Calculated properties

With r2SCAN+rVV10, we obtain for the TiN (100) (Fm-3m)/Cu<sub>2</sub>GeS<sub>3</sub> (010) (Cc) interface a shortest interatomic distance across the interface of 2.43 Å and an interface dipole potential of -2.31 eV.
With r2SCAN+rVV10, we obtain for Fm-3m TiN(100) on F-43m CdTe(100) a shortest interatomic distance across the interface of 2.45 Å and an interface dipole potential of -1.03 eV.
With r2SCAN+rVV10, we obtain for the HgIn (11-20) (R-3m)/CaI<sub>2</sub> (0001) (P-3m1) interface a shortest interatomic distance across the interface of 3.48 Å and an interface dipole potential of 0.38 eV.
With r2SCAN+rVV10, we obtain for the NbP (001) (I4<sub>1</sub>md)/Cu (100) (Fm-3m) interface, lattice match 2 a shortest interatomic distance across the interface of 2.42 Å.
Calculations on K₂PtCl₄(111) with a Fe₂B(101) overlayer with r2SCAN+rVV10 yield a shortest interatomic distance across the interface of 2.10 Å and an interface dipole potential of 0.35 eV.
With r2SCAN+rVV10, we obtain for the TaSi<sub>2</sub> (10-10) (P6<sub>4</sub>22)/LaInO<sub>3</sub> (100) (Pnma) interface a shortest interatomic distance across the interface of 1.68 Å and an interface dipole potential of 0.37 eV.
With r2SCAN+rVV10, we obtain for Pm-3m ScPd3(100) on P21/c ZrO2(111) a shortest interatomic distance across the interface of 1.98 Å and an interface dipole potential of 0.23 eV.
Calculations on the Fe (110) (Im-3m)/B<sub>6</sub>P (0001) (R-3m) interface, lattice match 3 with r2SCAN+rVV10 yield a shortest interatomic distance across the interface of 2.00 Å and an interface dipole potential of 0.0877 eV.
With r2SCAN+rVV10, we obtain for P41212 SiO2(100) on P3121 GeO2(10-11) a shortest interatomic distance across the interface of 1.61 Å.
Calculations on C2/m CuAl(001) on P63/mmc AuSn(0001) with r2SCAN+rVV10 yield a shortest interatomic distance across the interface of 2.52 Å and a contact potential difference Φ(film) − Φ(substrate) of -0.29 eV.
With r2SCAN+rVV10, we obtain for the Au (111) (Fm-3m)/K<sub>2</sub>Te (111) (Fm-3m) interface a shortest interatomic distance across the interface of 2.94 Å and an interface dipole potential of 3.02 eV.
With r2SCAN+rVV10, we obtain for the TiSi<sub>2</sub> (111) (Fddd)/MgSb<sub>2</sub>O<sub>6</sub> (100) (P4<sub>2</sub>/mnm) interface a shortest interatomic distance across the interface of 1.63 Å and an interface dipole potential of -1.46 eV.